Simulation summary

compound, symmetry, method, width of the hyperbolic range of photon energy [eV], chroma C*, lightness L*, redness a*, yellowness b*, least plasma energy over polarisations [eV]
Ca3Y2As3, P63/mcm, r2SCAN, 0.00, 7, 67, -7, -2, 1.49
Y3GeSi5, "P-62m, hexagonal", r2SCAN, 0.00, 4, 87, 0.00, 4, 4.98
Ti4GeC3, "P63/mmc, hexagonal", r2SCAN, 0.00, 5, 77, 2, 5, 3.62
Zr2NiP, "P21/m, monoclinic", r2SCAN, 0.00, 5, 71, 4, -2, 2.02
PrNdTe2, R-3m, r2SCAN+rVV10, 0.00, 27, 49, 25, 10, 5.67
Ca7Bi3O2, "Cmmm, orthorhombic", r2SCAN, 0.00, 4, 64, -2, -3, 0.75
iridium ditelluride (IrTe2), "P-3m1, trigonal", r2SCAN, 0.00, 5, 73, -1, -5, 4.03
Sm2RhAg, "Fm-3m, cubic", r2SCAN, 0.00, 5, 74, -5, 3, 5.29
Ir2HfSi, Pnma, r2SCAN, 0.00, 2, 74.3, 2, -1, 2.58
La3Co2TlSn6, "Cmmm, orthorhombic", r2SCAN+rVV10, 0.00, 1, 76, 1, 0.0, 2.02